With DFT-r2SCAN, we obtain for NiRh4Al5 in P4/mmm a reflectance (450 nm) of 42 %, a reflectance (550 nm) of 45 %, a reflectance (633 nm) of 49 % and a reflectance (650 nm) of 50 %.
With DFT-r2SCAN, we obtain for geikielite (MgO3Ti) a Frohlich binding (hole) of 360 meV and a Frohlich binding (electron) of 466 meV.
Calculations on ordered InP0.25As0.5Sb0.25 in I-42m with r²SCAN+SOC yield a formation energy of -0.3 eV per atom.
Calculations on zircon LuO4V (temperature: 300) with DFT-PBEsol yield a lattice thermal conductivity in its best direction at 300 K by the Boltzmann equation in PBEsol of 7.06 W/(m K), a mean lattice thermal conductivity with one isotope of each element at 300 K by the Boltzmann equation in PBEsol of 6.20 W/(m K), a share of the heat-carrying phonons' scattering that is by four-phonon collisions at 300 K by the Boltzmann equation in PBEsol of 6.9 %, a free path beyond which half of the heat is carried at 300 K by the Boltzmann equation in PBEsol of 24.0 nm, a lattice thermal conductivity along a at 300 K by the Boltzmann equation in PBEsol of 5.77 W/(m K) and a lattice thermal conductivity along b at 300 K by the Boltzmann equation in PBEsol of 5.77 W/(m K). In experiments on it, the thermal conductivity is 9.77 W/(m K) (zircon type, along c).
With the study of a defect (r²SCAN, along one configuration coordinate), we obtain for Sc on Bi's site in Bi4O4Se3 in Amm2 a width of the defect's emission band at half its height, at 300 K of 0.43 eV and a defect's Huang-Rhys factor of 39.7.
Calculations on BeO in P4_2/mnm (+2% strain along [110], no Poisson relaxation) with MS0 yield an energy relative to the unstrained cell of 3.238 meV/atom and a uniaxial stress, positive in tension of 7.843 GPa.
With r²SCAN with HSE06 band edges, we obtain for a substitutional N impurity at the O site in Na2O2Pd in Immm a unpaired electrons (charge +1) of 0.00, a unpaired electrons (charge 0) of 1 and a unpaired electrons (charge -1) of 0.00.
Calculations on Zr3Co3Zn in Cmcm with DFT-r2SCAN yield a unscreened plasma energy of free electrons of 3.26 eV, a least unscreened plasma energy over polarisations of 2.28 eV, a lowest plasmon of 15.59 eV, a plasmonic quality −ε1/ε2 at 633 nm of 0.02, a sunlight absorbed by an opaque piece of 39 % and a daylight through a 10 nm film of 16 %.
Calculations on Ni4Pd15Pt in P4/mmm with DFT-r2SCAN yield an energy above hull of 38 meV/atom, a cohesive energy of 4.28 eV/atom, a density of 11.76 g/cm³ and a formation energy with spin-orbit coupling of 0.010 eV/atom.
With DFT-r2SCAN, we obtain for GdPt in Pnma a mean interband ε2 from 800 to 2500 nm of 30.
With DFT-r2SCAN, we obtain for AgO4PdSb in Imma a volume of 14 Å³ per atom.
With DFT-r2SCAN, we obtain for Rh2SnV in I4/mmm an electrons per atom (filled shells, Rh 4d) of 8.4, a band centre from the Fermi level (filled shells, Rh 4d) of -2.71 eV, an electrons per atom (filled shells, V 3d) of 3.7, a band centre from the Fermi level (filled shells, V 3d) of -1.55 eV, an electrons per atom (filled shells, Sn 5s) of 1.3 and a band centre from the Fermi level (filled shells, Sn 5s) of -8.48 eV.